MACE-MPA-0 (machine-learned potential) gives La₂HfN₂O₂ [P6̄m2] a unit-cell volume (Z = 1) of 114.8 Å³.

DFT-PBE gives Au₂PbP₂ [Cmcm] a conventional cell volume (Z = 4) of 433.4 Å³.

PET-OMat-S (machine-learned potential) predicts that AlGaSnBi₂ [P4₂/mmc] has a unit cell volume of 266.7 Å³ and a number of formula units Z of 2.

DFT-r2SCAN gives CsSrP [P4/nmm] a unit cell volume of 234.2 Å³ and a number of atoms in the cell of 6.